DFT results

A (100) film of Rh6CoPt2 (about 11 Å thick (on the ordered crystal's own axes)) was studied in HSE06, where its net magnetic moment equals 0.87 μB/atom.

Within WC, ZnIr2Fe (P4/mmm) (+2% isotropic strain within the (001) plane) is found to have a net magnetic moment of 0.00 μB/atom.

Within r2SCAN+U, Fe2YBa3O8 (P-3m1) is found to have a net magnetic moment of 0.64 μB/atom.

Within r²SCAN, Hf4Ta8Sb3As (Cm) is found to have a net magnetic moment of 0.00 μB/atom.

Pt9Cr2Sb (P4/mmm) was studied in r²SCAN, where its net magnetic moment equals 0.55 μB/atom.

ZrHfNi2S6 (P2/m) was studied in r2SCAN+rVV10, where its net magnetic moment equals 0.01 μB/atom.

Within PBE0, CaFe2O4-type Dy2BaO4 (remark: 4f moments left out) is found to have a net magnetic moment of 0.00 μB/atom.

CoMg3Y (P21/m) was studied in r²SCAN, where its net magnetic moment equals 0.00 μB/atom.

Within r²SCAN, Sr2Ho3Te6 (C2/m) (remark: 4f moments left out) is found to have a net magnetic moment of 0.00 μB/atom.

Within r²SCAN, OsAgBa2O6 (I4/m) is found to have a net magnetic moment of 0.00 μB/atom.

Zr4BiTe3 (Pmmn) was studied in r2SCAN+D4, where its net magnetic moment equals 0.00 μB/atom.

ZnSe (P6222) was studied in HSE06+D3, where its net magnetic moment equals 0.00 μB/atom.

Within HSE06, Ga2TeS2 (Cc) is found to have a net magnetic moment of 0.00 μB/atom.

Within r2SCAN+rVV10, NpHg2O4 (P-1) is found to have a net magnetic moment of 0.00 μB/atom.

Cr(OH)Cl2·H2O (I41) was studied in r2SCAN+U, where its net magnetic moment equals 0.38 μB/atom.

Within r²SCAN, PbCa14Ge17O48 (P1) is found to have a net magnetic moment of 0.00 μB/atom.

Within r²SCAN, BeTcCr3 (R3m) is found to have a net magnetic moment of 0.00 μB/atom.

C16H14FeN6S4 (P-1) was studied in r2SCAN+rVV10, where its net magnetic moment equals 0.10 μB/atom.

Ba2Rh2Sn (Immm) was studied in r²SCAN, where its net magnetic moment equals 0.00 μB/atom.

Within SCAN+rVV10, InFeY3S7 (P63) (at the lattice parameters of La3FeInS7) is found to have a net magnetic moment of 0.33 μB/atom.

VAg2BaSeS3 (P1) was studied in HSE06, where its net magnetic moment equals 0.12 μB/atom.

Cu11V6O26 (P-1) was studied in r²SCAN, where its net magnetic moment equals 0.00 μB/atom.

LaRhP (I41md) was studied in r²SCAN, where its net magnetic moment equals 0.00 μB/atom.

PbO2 (I-42d) was studied in r²SCAN, where its net magnetic moment equals 0.00 μB/atom.